Calculated properties

With PBEsol, we obtain for CoNiRuSi₆ [#156] a cell volume (9 atoms) of 120.3 Å³ and a volume per atom of 13.37 Å³.